Computed values

formula & space group & case & theory & remark & result \\
\hline
GaIn$_{2}$Na$_{3}$O$_{6}$ & P$\bar{3}$1m, #162 & +2% uniaxial strain along [0001], other dimensions held & DFT (PBEsol) & without LO-TO splitting & highest optical phonon frequency at Γ 500 cm-1 \\
Cr$_{2}$Mg$_{3}$O$_{8}$ & C222$_{1}$, #20 & - & r²SCAN+U & - & electron effective mass along c 9.4 m₀; effective mass of electrons along the crystallographic a axis 19 m₀; electron effective mass m$_{e}$* along the b direction 42 m₀ \\
GeF$_{2}$ & Pnma, #62 & - & r²SCAN+rVV10 & - & single-crystal elastic constant C44 10.8 GPa; single-crystal elastic constant C55 12.5 GPa; single-crystal elastic constant C66 17.1 GPa \\
PdFr$_{2}$I$_{2}$Cl$_{4}$ & I4/mmm, #139 & - & r²SCAN+rVV10 & - & E$_{hull}$ 0.0 meV atom⁻¹; D$_{calc}$ 5.32 g/cm³; ΔE$_{f}$ with SOC -1.339 eV/atom \\
AgGaS1.792Se0.208 & I-42d & random alloy & HSE06 hybrid DFT & - & calculated E$_{g}$^SOC 2.12 eV; calculated band gap bowing parameter 0.30 eV \\
C$_{30}$H$_{24}$CoN$_{4}$O$_{14}$ & P$\bar{1}$, #2 & - & r²SCAN+rVV10 & - & formation enthalpy -0.33 eV/atom \\
K2NiF4-type RuSr$_{2}$O$_{4}$ & - & j: 0.31, double counting: following, bands: pbesol, kelvin: 600 & PBEsol+DMFT at 600 K with J = 0.31 eV & - & magnetic-ion character at the poorer band edge in DMFT, set to 0 if gapless or if a wide band determines the gap 0.00 % \\
Be$_{2}$ZnNa$_{2}$O$_{4}$ & C2/m, #12 & - & r²SCAN + SOC & - & r2SCAN gap with SOC 3.09 eV \\
BeCo/Si(110) & - & - & r²SCAN with HSE06 band edges & this method failed its lab check & Schottky barrier Φ$_{n}$ 0.49 eV; Schottky barrier Φ$_{p}$ 0.63 eV \\
Ti4CoIr3 & I4/mmm & - & r²SCAN + SOC & - & m$_{orb}$(Ti) for M ∥ a -0.007 Bohr magnetons; m$_{orb}$(Co) for M ∥ a 0.044 Bohr magnetons \\
I41md NbAs(001) on Pm-3m UO3(110) & - & - & r²SCAN+rVV10 & - & shortest nearest-neighbour distance across the interface 1.87 Å \\
Zn$_{4}$AgAu$_{3}$ & R$\bar{3}$m, #166 & +3.38% shear strain between [0001] and [11-20] & HSE03 & - & calculated E$_{g}$ 0.00 eV \\
YLa$_{3}$Cd$_{2}$O$_{8}$ & Amm2, #38 & - & DD-r²SCANH & - & lowest photon energy hν with α ≥ 10 μm⁻¹ 5.420 eV; reflectance at 589 nm 13.09 %; n(589 nm) 2.134; k (589 nm) 0.000; n(193 nm) 2.816; k (193 nm) 0.757 \\
Ba$_{0.75}$Ca$_{0.25}$Zn$_{2}$Si$_{2}$ & I4/mmm, #139 & random solid solution & r2SCAN meta-GGA & - & mixing enthalpy ΔH$_{mix}$ 8.6 meV atom⁻¹; regular-solution coefficient of the mixing energy 0.229 eV per shared site; D$_{calc}$ 5.02 g/cm³; relative excess volume V^E/V$_{Vegard}$ 0.2 % \\
Ag$_{3}$Pd$_{3}$Mg$_{2}$ & Pmmm, #47 & - & r2SCAN meta-GGA & - & average Bader charge of Mg 1.59 e; average Bader charge of Pd -0.74 e; average Bader charge of Ag -0.32 e \\
PbSr$_{3}$O$_{4}$ & Amm2, #38 & - & r²SCAN+rVV10 & - & D$_{calc}$ 6.455 g/cm³; average nearest-neighbor distance ⟨d$_{NN}$⟩ 2.452 Å; lattice parameter a 5.121 Å; lattice parameter b 7.378 Å; cell parameter along the c axis 7.274 Å; mean bond length at the Pb site for 4-fold coordination 2.417 Å \\
davidlloydite (Zn$_{3}$(AsO$_{4}$)$_{2}$·4H$_{2}$O) & - & - & the study of doping limits (r²SCAN, against HSE06's band edges) & - & n-type pinning energy below the CBM 0.90 eV; p-type doping limit above the VBM 1.95 eV \\
BiAlCdTe & R3m, #160 & free carriers (electrons) & r²SCAN + SOC & The undoped crystal's own electrons and holes change the coefficient by 10 μV/K or more up to 10¹⁸ per cm³ at 600 K and up to 10¹⁸ at 900 K, and the second set's often at heavier doping and lower temperature too. Those values hang on the gap, and on giving electrons and holes the same relaxation time. r2SCAN can close a real gap. HSE06 gives these bands a gap of 0.08 eV & S at carrier concentration 1e+18 cm⁻³ and T = 900 K -68 μV K⁻¹; S at carrier concentration 1e+19 cm⁻³ and T = 900 K -107 μV K⁻¹ \\
Al$_{4}$ZnAg$_{3}$La$_{2}$ & P$\bar{4}$m2, #115 & - & r2SCAN meta-GGA & - & C$_{abs}$/V of a small sphere in water (400–700 nm) 21 μm²/μm³; C$_{abs}$/V of a small sphere in water (700–1350 nm) 7.5 μm²/μm³ \\
GdScSb & P4/nmm & - & r²SCAN+rVV10 & - & single-crystal elastic constant C11 115 GPa; single-crystal elastic constant C12 57.5 GPa; single-crystal elastic constant C13 42.1 GPa; single-crystal elastic constant C33 142 GPa; single-crystal elastic constant C44 31.4 GPa; single-crystal elastic constant C66 61.5 GPa \\
AgCd2PuO6 & R3 & - & r2SCAN meta-GGA & - & spacing between the uppermost valence band and the next one of like spin 0.08 eV \\
Zn$_{4}$PdRh & C2/m, #12 & - & r2SCAN meta-GGA & - & Drude plasma energy ħΩ_p 6.66 eV; rms band velocity at the Fermi level 8.89 ×10⁵ m/s; interconnect figure of merit ρλ 10.2 ×10⁻¹⁶ Ω m²; plasma frequency along the direction where it is lowest 4.85 eV; maximum plasma energy ħω_p 7.71 eV; ρλ product along the best axis 8.09 ×10⁻¹⁶ Ω m² \\
ordered Hf$_{0.5}$Zr$_{0.5}$O$_{2}$ & Pc, #7 & Si incorporated on the Hf sublattice adjacent to Si incorporated on the Hf sublattice, an ordered alloy & HSE06 hybrid DFT & - & (0/+) defect level above the top of the valence band 1.22 eV; (0/+) defect level below the bottom of the conduction band 4.36 eV \\
Pt$_{6}$S$_{7}$O & R32, #155 & - & r2SCAN meta-GGA & - & D$_{calc}$ 8.956 g/cm³; average nearest-neighbor distance ⟨d$_{NN}$⟩ 2.219 Å; lattice parameter a 8.960 Å; cell parameter along the c axis 11.29 Å; mean bond length at the O site for 3-fold coordination 2.094 Å; mean bond length at the S site for 3-fold coordination 2.287 Å \\
Ti$_{3}$BN & P2$_{1}$/m, #11 & - & r2SCAN meta-GGA & - & volume per atom 11.7 Å³ per atom \\
Ga$_{3}$Cs & I$\bar{4}$m2, #119 & free carriers (electrons) & r²SCAN + SOC & The undoped crystal's own electrons and holes change the coefficient by 10 μV/K or more up to 10¹⁹ per cm³ at 600 K and up to 10²⁰ at 900 K, and the second set's often at heavier doping and lower temperature too. Those values, of which some even have their sign reversed, hang on the gap, and on giving electrons and holes the same relaxation time. r2SCAN usually makes a gap too narrow. HSE06 gives these bands a gap of 0.43 eV & maximum power factor per unit relaxation time (PF/τ) at 300 K 9.9 ×10¹⁰ W/(m K² s); maximum power factor per unit relaxation time (PF/τ) at 600 K 27 ×10¹⁰ W/(m K² s); maximum power factor per unit relaxation time (PF/τ) at 900 K 51 ×10¹⁰ W/(m K² s) \\
AgKO$_{2}$ & C2/m, #12 & - & WC & - & effective mass of electrons 0.83 m₀ \\
Tl3W2Cl9 & P63/mmc & - & HSE06 hybrid DFT & - & calculated E$_{g}$ 2.79 eV \\
ZnNi$_{9}$Ta$_{2}$ & P4/mmm, #123 & - & r2SCAN meta-GGA & - & 5d-projected local density of states at the Fermi level per eV per tantalum atom 0.095; 3d-projected local density of states at the Fermi level per eV per nickel atom 0.063; 3d-projected local density of states at the Fermi level per eV per zinc atom 0.001 \\
P42/nmc Zn3P2(100) on Amm2 BaTiO3(010), fit 2 & - & - & r²SCAN+rVV10 with HSE06 band edges & - & valence band step from BaTiO$_{3}$ to Zn$_{3}$P$_{2}$ 3.18 eV; conduction band step from BaTiO$_{3}$ to Zn$_{3}$P$_{2}$ 0.835 eV \\
Zr$_{2}$NaAsTe$_{2}$ & R$\bar{3}$m, #166 & Ta incorporated on the Zr sublattice, 1 in 8 & r2SCAN meta-GGA & - & density of states N(E) averaged over approximately E$_{F}$ ± 0.4 eV 0.276 states/eV per atom \\
Mn$_{5}$Li$_{5}$O$_{12}$ & C2/m, #12 & - & r²SCAN+U & - & Néel temperature 48 K; MFA critical temperature T$_{c}$ 157 K; θ$_{CW}$ 11 K; spin-wave bandwidth 37 meV \\